{"compound": "HfMo2Si6", "space_group": "C222", "method": "r2SCAN", "unit-cell volume [Å³]": 254.8, "number of atoms in the cell": 18}
{"compound": "N2TaTi", "space_group": "R-3m, rhombohedral", "method": "r2SCAN", "volume of the unit cell (hexagonal axes, Z = 3) [Å³]": 120.8, "volume per atom [Å³]": 10.07}
{"compound": "AsBiCs2Sn", "space_group": "Ima2, orthorhombic", "method": "r2SCAN", "unit cell volume [Å³]": 917.0, "number of atoms in the cell": 20}
{"compound": "Na2PtO2", "space_group": "Immm", "method": "PET-OMAD-S (machine-learned potential)", "volume of the unit cell [Å³]": 136.2, "number of atoms in the cell": 10, "volume per atom [Å³]": 13.62}
{"compound": "BaBe2F8Tl2", "space_group": "R-3m, rhombohedral", "method": "r2SCAN+rVV10", "volume of the unit cell (hexagonal axes) [Å³]": 575.2, "number of atoms in the cell": 39, "volume per atom [Å³]": 14.75}
{"compound": "B2 AlRu", "space_group": "Pm-3m", "method": "r2SCAN", "volume of the unit cell [Å³]": 26.51, "number of formula units Z": 1}
{"compound": "AlIn3AsSb3", "space_group": "Pmm2", "method": "LDA", "cell volume (8 atoms) [Å³]": 242.1, "volume per atom [Å³]": 30.26}
{"compound": "Al3Sc5Zr", "space_group": "P63/mcm, hexagonal", "method": "r2SCAN", "unit cell volume [Å³]": 380.7, "number of atoms in the cell": 18}
{"compound": "Ba2O6ScTa", "space_group": "P4/mmm, tetragonal", "method": "PBE", "volume of the unit cell (Z = 1) [Å³]": 144.3}
{"compound": "WTi5C3N3", "space_group": "P4mm", "method": "PET-MAD-S 1.6 (machine-learned potential)", "unit cell volume [Å³]": 118.9, "number of formula units Z": 1}
{"compound": "In4N3Sb", "space_group": "P3m1", "method": "BEEF-vdW", "cell volume [Å³]": 168.0, "number of formula units Z": 1}
{"compound": "rock-salt cesium fluoride", "space_group": "Fm-3m, cubic", "method": "rVV10", "conventional cell volume (8 atoms) [Å³]": 214.3}